Simulation summary

With r2SCAN+rVV10, we obtain for C6H7NS (space group P-1) a NN C–H separation of 1.08 Å, a NN C–N separation of 1.35 Å, a minimum C–C interatomic distance of 1.36 Å and a NN C–S separation of 1.70 Å.